Calculated properties

- trigonal ScAc$_{3}$P$_{2}$N$_{6}$ (P-3m1, trigonal): r2SCAN meta-GGA shear elastic modulus 75.9 GPa, modulus of elasticity 191 GPa, Poisson's ratio (μ) 0.26, ρ$_{calc}$ 7.67 g/cm³, bulk modulus −V(∂P/∂V) 130 GPa, elastic anisotropy index Aᵁ 0.49
- tetragonal Mo$_{3}$B$_{2}$ (P4/mbm, tetragonal): r2SCAN meta-GGA shear elastic modulus 185 GPa, modulus of elasticity 465 GPa
- tetragonal Ag$_{2}$ZrY$_{3}$ (P4/mmm, tetragonal): r2SCAN meta-GGA shear elastic modulus 30.4 GPa, modulus of elasticity 79.0 GPa, Poisson's ratio (μ) 0.30, ρ$_{calc}$ 6.30 g/cm³, bulk modulus −V(∂P/∂V) 65.0 GPa, elastic anisotropy index Aᵁ 0.17
- Ba3V2O8 (R-3m): r2SCAN meta-GGA shear elastic modulus 35.1 GPa, modulus of elasticity 91.7 GPa, Poisson's ratio (μ) 0.31, ρ$_{calc}$ 5.16 g/cm³, bulk modulus −V(∂P/∂V) 77.9 GPa, elastic anisotropy index Aᵁ 0.29; vs expt.: density 5.14 g/cm³ (hexagonal, 298 K)
- hexagonal Ru$_{3}$Ta (P-6m2, hexagonal): r2SCAN meta-GGA shear elastic modulus 61 GPa, modulus of elasticity 171 GPa
- monoclinic CdNa$_{2}$SiSe$_{4}$ (Pc, monoclinic): r2SCAN meta-GGA shear elastic modulus 9 GPa, modulus of elasticity 24 GPa
- cubic Ni$_{2}$CuTe$_{4}$ (Fd-3m, cubic): r2SCAN meta-GGA shear elastic modulus 26.8 GPa, modulus of elasticity 71.8 GPa, Poisson's ratio (μ) 0.34, ρ$_{calc}$ 7.28 g/cm³, bulk modulus −V(∂P/∂V) 74.6 GPa, elastic anisotropy index Aᵁ 0.07
- monoclinic Al$_{3}$Cu$_{7}$Pr$_{2}$ (P2/m, monoclinic): r2SCAN meta-GGA shear elastic modulus 53 GPa, modulus of elasticity 137 GPa
- tetragonal Ni$_{4}$HfSc$_{3}$ (I4/mmm, tetragonal): r2SCAN meta-GGA shear elastic modulus 51.4 GPa, modulus of elasticity 136 GPa, Poisson's ratio (μ) 0.32, ρ$_{calc}$ 7.26 g/cm³, bulk modulus −V(∂P/∂V) 126 GPa, elastic anisotropy index Aᵁ 0.00
- orthorhombic perovskite InLaO$_{3}$: r2SCAN meta-GGA shear elastic modulus 63 GPa, modulus of elasticity 167 GPa
- hexagonal GaTa$_{4}$C$_{3}$ (P6$_{3}$/mmc, hexagonal): r2SCAN meta-GGA shear elastic modulus 158 GPa, modulus of elasticity 392 GPa
- Fe(C4H4N8)(SCN)2·2H2O (P-1): r2SCAN+rVV10 shear elastic modulus 15.9 GPa, modulus of elasticity 40.1 GPa, Poisson's ratio (μ) 0.26, ρ$_{calc}$ 1.95 g/cm³, bulk modulus −V(∂P/∂V) 15.0 GPa, elastic anisotropy index Aᵁ 12
- tetragonal Au$_{3}$Ag$_{2}$ (P4/m, tetragonal): r2SCAN meta-GGA shear elastic modulus 28 GPa, modulus of elasticity 79 GPa
- SrAl2C2 (P-3m1): r2SCAN meta-GGA shear elastic modulus 108 GPa, modulus of elasticity 250 GPa
- tetragonal ZnNi$_{4}$Y$_{2}$P$_{3}$ (P-4m2, tetragonal): r2SCAN meta-GGA shear elastic modulus 70.0 GPa, modulus of elasticity 182 GPa, Poisson's ratio (μ) 0.30, ρ$_{calc}$ 6.64 g/cm³, bulk modulus −V(∂P/∂V) 153 GPa, elastic anisotropy index Aᵁ 0.39
- orthorhombic GaFe$_{6}$B$_{2}$ (Immm, orthorhombic): r2SCAN meta-GGA shear elastic modulus 85 GPa
- monoclinic C$_{2}$H$_{8}$MnN$_{10}$ (P2$_{1}$, monoclinic): r2SCAN+rVV10 shear elastic modulus 9.0 GPa, modulus of elasticity 23.9 GPa, Poisson's ratio (μ) 0.33, ρ$_{calc}$ 1.82 g/cm³, bulk modulus −V(∂P/∂V) 22.4 GPa, elastic anisotropy index Aᵁ 0.63
- triclinic Na$_{4}$P$_{4}$O$_{12}$·4H$_{2}$O: r2SCAN+rVV10 shear elastic modulus 15 GPa, modulus of elasticity 40 GPa
- orthorhombic AlYSr$_{2}$Te$_{5}$ (Cmc2$_{1}$, orthorhombic): r2SCAN+rVV10 shear elastic modulus 19.4 GPa, modulus of elasticity 49.3 GPa, Poisson's ratio (μ) 0.27, ρ$_{calc}$ 5.18 g/cm³, bulk modulus −V(∂P/∂V) 34.9 GPa, elastic anisotropy index Aᵁ 0.66
- tetragonal RhNi$_{2}$Mg$_{2}$Sc$_{5}$ (P4/mbm, tetragonal): r2SCAN meta-GGA shear elastic modulus 31.7 GPa, modulus of elasticity 84.5 GPa, Poisson's ratio (μ) 0.33, ρ$_{calc}$ 4.25 g/cm³, bulk modulus −V(∂P/∂V) 84.8 GPa, elastic anisotropy index Aᵁ 0.21
- orthorhombic InCaBr$_{3}$ (Cmcm, orthorhombic): r2SCAN+rVV10 shear elastic modulus 10.2 GPa, modulus of elasticity 26.8 GPa, Poisson's ratio (μ) 0.31, ρ$_{calc}$ 4.13 g/cm³, bulk modulus −V(∂P/∂V) 23.1 GPa, elastic anisotropy index Aᵁ 0.66
- hexagonal GaZnCu$_{6}$ (P-6m2, hexagonal): r2SCAN meta-GGA shear elastic modulus 51.0 GPa, modulus of elasticity 137 GPa, Poisson's ratio (μ) 0.35, ρ$_{calc}$ 8.93 g/cm³, bulk modulus −V(∂P/∂V) 150 GPa, elastic anisotropy index Aᵁ 0.39
- trigonal GeSiSe$_{3}$ (P-31m, trigonal): r2SCAN+rVV10 shear elastic modulus 16.4 GPa, modulus of elasticity 42.4 GPa, Poisson's ratio (μ) 0.30, ρ$_{calc}$ 4.80 g/cm³, bulk modulus −V(∂P/∂V) 30.3 GPa, elastic anisotropy index Aᵁ 5.0
- orthorhombic GaPtNaO$_{4}$ (Imma, orthorhombic): r2SCAN meta-GGA shear elastic modulus 63 GPa, modulus of elasticity 166 GPa